DFT results

tetragonal Fe₂ErGe₂(0 0 1) (I4/mmm, #139), top layer half a plane of Er, then Ge by r2SCAN meta-GGA → mean tensile surface stress (τ11 + τ22)/2 1.7 N/m
hexagonal TaBaS₃(213̄0) (P6₃/mmc, #194), top layer half a plane of S, then S (out of BaS), Ba (out of BaS), half a plane of S and 2 Ta by r2SCAN meta-GGA → mean tensile surface stress (τ11 + τ22)/2 -0.1 N/m
tetragonal Sr₂RhO₄ (distrontium rhodate) (I4/mmm, #139), (0 0 1) face, top layer O, then Sr by r2SCAN meta-GGA → mean tensile surface stress (τ11 + τ22)/2 1.6 N/m
monoclinic SrSb₂(1 0 2̄) (P2₁/m, #11), top layer Sb, then SrSb by r²SCAN+rVV10 → mean tensile surface stress (τ11 + τ22)/2 1.2 N/m
orthorhombic BiNiLa₂(0 0 1) (Pnma, #62), top layer La, then Bi by r²SCAN+rVV10 → mean tensile surface stress (τ11 + τ22)/2 0.7 N/m
monoclinic Ni₆Ba₈N₇(1 1 1̄) (C2/c, #15), top layer half a plane of Ba, then BaNi and N by r2SCAN meta-GGA → mean tensile surface stress (τ11 + τ22)/2 0.5 N/m
hexagonal Al₂Pt₃Zr(101̄4) (P6₃/mmc, #194), top layer Pt, then Al and Pt by r2SCAN meta-GGA → mean tensile surface stress (τ11 + τ22)/2 1.8 N/m
CsCl-type CdGd(1 1 1), top layer half a plane of Cd, then Gd by r2SCAN meta-GGA → mean tensile surface stress (τ11 + τ22)/2 0.9 N/m
orthorhombic FeBa₂SbS₅(0 1 0) (Pnma, #62), top layer Ba, then S by r²SCAN+rVV10 → mean tensile surface stress (τ11 + τ22)/2 0.0 N/m
rhombohedral ZnDyPO(101̄4) (R3̄m, #166), top layer ZnO, then P by r2SCAN meta-GGA (remark: 4f levels left out) → mean tensile surface stress (τ11 + τ22)/2 0.8 N/m
monoclinic Cr₅AgS₈(0 0 1) (P2₁/m, #11), top layer Ag, then 2 S by r2SCAN meta-GGA → mean tensile surface stress (τ11 + τ22)/2 -0.1 N/m
monoclinic Ni₂Ag₂TeO₆(0 0 1) (C2/m, #12), top layer half a plane of Ag, then 3 O by r²SCAN+U → mean tensile surface stress (τ11 + τ22)/2 -0.3 N/m
FeB-type titanium monoboride(1 0 0), top layer Ti, then B by r2SCAN meta-GGA → mean tensile surface stress (τ11 + τ22)/2 1.1 N/m
cubic niobium stannide(2 1 1), top layer Nb, then NbSn by r2SCAN meta-GGA → mean tensile surface stress (τ11 + τ22)/2 1.6 N/m
B27 titanium monosilicide(1 0 0), top layer Ti, then Si by r2SCAN meta-GGA → mean tensile surface stress (τ11 + τ22)/2 -1.3 N/m
orthorhombic Ga₄Sr₂Ba(0 1 3) (Immm, #71), top layer Sr, then Ga by r2SCAN meta-GGA → mean tensile surface stress (τ11 + τ22)/2 0.5 N/m
hexagonal NiGdP(101̄0) (P6₃/mmc, #194), top layer 0.5 Gd (out of 2 Gd), then Ni (out of NiP), P (out of NiP), 1.5 Gd (out of 2 Gd) and NiP by r2SCAN meta-GGA → mean tensile surface stress (τ11 + τ22)/2 -0.5 N/m
wurtzite MgSe (P63mc), (11-20) surface, ending in MgSe over MgSe by r²SCAN+rVV10 → mean tensile surface stress (τ11 + τ22)/2 0.2 N/m
AlMnCu₂ Heusler alloy(1 1 1), top layer half a plane of Mn, then Cu by r2SCAN meta-GGA → mean tensile surface stress (τ11 + τ22)/2 1.1 N/m
tetragonal AlPd₅Si(1 0 0) (P4/mmm, #123), top layer half a plane of Pd₂Al, then Pd₃Si by r2SCAN meta-GGA → mean tensile surface stress (τ11 + τ22)/2 1.1 N/m
Ti6CN2 (P42/mnm), (110) surface, ending in 3 Ti over Ti6C2N4 by r2SCAN meta-GGA → mean tensile surface stress (τ11 + τ22)/2 1.3 N/m
tetragonal Mo₂Si(1 0 1) (I4/mcm, #140), top layer Mo, then Si by r2SCAN meta-GGA → mean tensile surface stress (τ11 + τ22)/2 2.0 N/m
orthorhombic Ir₅Y₂B₄(0 1 0) (Fmmm, #69), top layer half a plane of Y₂Ir, then 2 B by r2SCAN meta-GGA → mean tensile surface stress (τ11 + τ22)/2 1.4 N/m
tetragonal perovskite SnTiO₃(1 0 0), top layer half a plane of SnO, then TiO₂ by r2SCAN meta-GGA → mean tensile surface stress (τ11 + τ22)/2 1.9 N/m
cubic Cu₇Si(1 1 0) (Fm3̄m, #225), top layer half a plane of Cu, then Cu₃Si by r2SCAN meta-GGA → mean tensile surface stress (τ11 + τ22)/2 1.9 N/m
orthorhombic HgMg₃Se₄(1 1 0) (Pmn2₁, #31), top layer HgSe, then MgSe by r²SCAN+rVV10 → mean tensile surface stress (τ11 + τ22)/2 0.0 N/m
tetragonal In₃AgAs₂S₂(1 1 2) (P4̄m2, #115), top layer S (out of AsS), then In, As (out of AsS) and AgIn by r²SCAN+rVV10 → mean tensile surface stress (τ11 + τ22)/2 0.4 N/m
hexagonal HfTe(0001) (P6̄m2, #187), top layer half a plane of Te, then Hf by r2SCAN meta-GGA → mean tensile surface stress (τ11 + τ22)/2 3.0 N/m
CrN2 (P63/mmc), (10-12) surface, ending in CrN2 over CrN2 by r2SCAN meta-GGA → mean tensile surface stress (τ11 + τ22)/2 2.4 N/m
tetragonal Sr₄Ba₅(1 0 0) (I4/mmm, #139), top layer 2 Ba, then Sr by r2SCAN meta-GGA → mean tensile surface stress (τ11 + τ22)/2 0.5 N/m
Y3P2Se (P-3m1), (10-12) surface, ending in Y over YP2Se by r2SCAN meta-GGA → mean tensile surface stress (τ11 + τ22)/2 1.4 N/m
orthorhombic PtCaSi(1 0 1) (Pnma, #62), top layer 2 Ca, then Pt by r2SCAN meta-GGA → mean tensile surface stress (τ11 + τ22)/2 1.1 N/m